Calculated properties

With DFT-r2SCAN, we obtain for Ca2HfZrSbP3 [Pm] a mean Sb–neighbor distance (6 nearest neighbors) of 2.943 Å and a mean P–neighbor distance (6 nearest neighbors) of 2.811 Å.